Crystal, Symmetry, Method, Remark, Highest Γ-point phonon frequency [cm-1]
cubic Pd6Zn2B, "Fm-3m, #225", PET-MAD-S 1.6 (machine-learned potential), without LO-TO splitting, 603